Compound & Symmetry & Method & Energy above hull [meV/atom] & Cohesive energy [eV/atom] & States at Fermi level [per eV per atom] & Unenhanced Sommerfeld coefficient [mJ/(mol K²)] & Density [g/cm³] & Formation energy with spin-orbit coupling [eV/atom] \\
\hline
Y2AuZn16 & R3m & r²SCAN & 0.0 & 2.16 & 0.26 & 11.6 & 7.95 & -0.309 \\